Calculated properties

When PtZrO4 (I4_1md) is calculated with vdW-DF-C09, the electron effective mass is 1.05 electron masses. We ran hybrid DFT (HSE06) on PbAl2MgO6 (R3) and found that its electron effective mass is 0.39 electron masses. When Mn2P3O11 (P-1) is calculated with r²SCAN+U, the electron effective mass is 3.00 electron masses. We ran TASK on InAlScYN4 (P2/m) and found that its electron effective mass is 0.51 electron masses. We ran r²SCAN+D3(BJ)-ATM on RbMgAs3O6 (R3) and found that its electron effective mass is 0.97 electron masses. When V4TiCoO12 (C2) is calculated with r²SCAN+U, the electron effective mass is 3.40 electron masses. We ran r²SCAN+rVV10 on AlGa3Br6 (Cmc2_1) and found that its electron effective mass is 1.00 electron masses. When Mg8SeTe7 (Fmm2) (-1.5% biaxial strain in the (100) plane) is calculated with r²SCAN+D3(BJ), the electron effective mass is 0.25 electron masses. We ran DFT (r2SCAN) on MgZnS2 (P3m1) and found that its electron effective mass is 0.23 electron masses. When C12H8Ag2N8O6 (C2/c) is calculated with r²SCAN+rVV10, the electron effective mass is 3.80 electron masses. When AgRbS (P-6m2) is calculated with DFT (r2SCAN), the electron effective mass is 0.13 electron masses. When PaCu2Cs2Se4 (C2/m) is calculated with r²SCAN+rVV10, the electron effective mass is 1.30 electron masses. We ran DFT (r2SCAN) on Ga2GeO4 (Ama2) and found that its electron effective mass is 1.40 electron masses. We ran r²SCAN+rVV10 on AgInSnSe4 (Imma) and found that its electron effective mass is 0.09 electron masses. When Na6PO5Br (F-43m) is calculated with SG4, the electron effective mass is 0.42 electron masses. When LuH2Br (R-3m) is calculated with r²SCAN+D3(BJ), the electron effective mass is 0.61 electron masses. When SrAmTiO4 (I4mm) is calculated with r²SCAN+U, the electron effective mass is 2.00 electron masses. We ran DFT (r2SCAN) on AgGd5S8 (I-4) and found that its electron effective mass is 1.00 electron masses. We ran r²SCAN+rVV10 on C12H11Br2CuN3 (P2_1) and found that its electron effective mass is 16.00 electron masses. We ran HSE06 + SOC on SrCuSb (P63/mmc) and found that its electron effective mass is 0.75 electron masses. When a 2D sheet of MoWS3Se (uniaxial ΔL/L0 = -1% along the in-plane direction orthogonal to a shortest lattice vector) is calculated with hybrid DFT (HSE06), the electron effective mass is 0.38 electron masses. We ran r²SCAN+rVV10 on C16H14CdN2O6 (C2/c) and found that its electron effective mass is 8.70 electron masses. We ran DFT (r2SCAN) on Sc2InYN4 (R3m) and found that its electron effective mass is 0.44 electron masses. When C20H28CoN4O12 (P-1) is calculated with r²SCAN+rVV10, the electron effective mass is 25.00 electron masses. When Mg2CoI6 (P-31m) is calculated with r²SCAN+U+rVV10, the electron effective mass is 7.80 electron masses. We ran hybrid DFT (HSE06) on BeGePSb (Cc) and found that its electron effective mass is 0.29 electron masses. When half-Heusler PbPdZr is calculated with DFT (PBEsol), the electron effective mass is 0.50 electron masses. When ZrLa3K3S8 (R-3m) is calculated with r²SCAN+rVV10, the electron effective mass is 0.84 electron masses. We ran DFT (r2SCAN) on Al2CaGeO6 (C2/c) and found that its electron effective mass is 0.48 electron masses. When TlIrEuH6 (F-43m) is calculated with DFT (r2SCAN), the electron effective mass is 0.48 electron masses. When Zn4S3Te (P3m1) is calculated with DFT (r2SCAN), the electron effective mass is 0.18 electron masses. When Ag2Cr3TaS8 (Pmna) is calculated with DFT (r2SCAN), the electron effective mass is 0.71 electron masses.